r2SCAN+rVV10 run on RbThIr3Ge3 (P4/nmm, tetragonal) finished: magnetic moment per atom = 0.00 μB/atom
TPSS run on WPt2Ni (I4/mmm, tetragonal), in the TaPt2Ni lattice finished: theoretical E_gap = 0.00 eV
r2SCAN+rVV10 run on AgGe3Te4 (Pm-3m, cubic) finished: mean atomic volume = 25.7 Å^3/atom
r2SCAN+rVV10 run on Pm-3m LuPd(100) on R3c LiTaO3(11-20) finished: shortest film–substrate distance = 2.12 Å, interface dipole = 0.0306 eV
r²SCAN run on Sr3MnN3 (Cmcm, orthorhombic) finished: elastic constant C11 = 137 GPa, elastic constant C12 = 45.6 GPa, elastic constant C13 = 38.9 GPa, elastic constant C22 = 151 GPa, elastic constant C23 = 38.6 GPa, elastic constant C33 = 164 GPa
r²SCAN run on L21 Co2CrAl(111), terminated by a half layer of Co over Cr and, on the other side, terminated by a half layer of Co over Al finished: γ_avg = 2.93 J m-2, average of the principal surface stresses (mean of both faces, tension positive) = 0.4 N/m
r²SCAN run on RbErO2 (R-3m, rhombohedral) (remark: 4f levels left out) finished: energy above the hull (EAH) = 0.0 meV/atom, density = 7.12 g/cm^3
r²SCAN run on Cu7Ge (P-6m2) finished: density = 9.09 g/cm^3, decomposition energy ΔEd (compound minus competing phases) = 2 meV/atom, cohesive energy Ec = 3.89 eV atom⁻¹, N(EF) = 0.28 per eV per atom
r²SCAN run on Ni5Rh2Cu2 (C2/m, monoclinic) finished: mean Bader charge on nickel atoms = 0.08 e, mean Bader charge on rhodium atoms = -0.29 e, mean Bader charge on copper atoms = 0.10 e
HSE06+SOC run on Bi2CuScS5 (Cmc21, orthorhombic), electron carriers finished: highest power factor normalised by the relaxation time at 300 K = 8.4 ×10¹⁰ W/(m K² s), highest power factor normalised by the relaxation time at 600 K = 20 ×10¹⁰ W/(m K² s), highest power factor normalised by the relaxation time at 900 K = 26 ×10¹⁰ W/(m K² s)
HISS run on IrNi3(110) (P4/mmm, tetragonal), 7.3 Å thick film (remark: doubtful: it includes the strain energy of another functional's geometry) finished: E_surf = 1.13 J m-2
PBE0 run on HfO2 (Pca21), Sc on Hf's site next to interstitial H finished: E_bind (positive means attraction) for Sc_{Hf}⁰ + H_{i}⁺¹ → (Sc_{Hf}-H_{i})⁺¹ = 0.27 eV, E_bind (positive means attraction) for Sc_{Hf}⁻¹ + H_{i}⁺¹ → (Sc_{Hf}-H_{i})⁰ = 0.44 eV, E_bind (positive means attraction) for Sc_{Hf}⁻¹ + H_{i}⁻¹ → (Sc_{Hf}-H_{i})⁻² = -0.02 eV
r2SCAN+U run on Ag2MgCoF6 (P21/c, monoclinic) finished: splitting between the top valence band and the next same-spin band = 0.00 eV
r²SCAN run on Cu3PS4 (I-42m, tetragonal) finished: frequency of the most intense Raman mode = 361 cm^-1, percentage share of the strongest Raman line in the spectrum's area = 50, Raman scattering efficiency of the most intense mode = 23000 ×10⁻⁹ per cm per sr, Raman scattering efficiency integrated over the whole spectrum = 46000 ×10⁻⁹ per cm per sr, average electronic contribution to the dielectric constant = 9.10
HSE06+SOC run on PdIn6Ga2O8 (Fm-3m, cubic), electron carriers finished: highest power factor normalised by the relaxation time at 300 K = 1.8 ×10¹⁰ W/(m K² s), highest power factor normalised by the relaxation time at 600 K = 8.1 ×10¹⁰ W/(m K² s), highest power factor normalised by the relaxation time at 900 K = 19 ×10¹⁰ W/(m K² s)
GGA-PBEsol run on AuCuF6 (P21/c, monoclinic) (remark: without LO-TO splitting) finished: top zone-centre optical mode = 548 cm^-1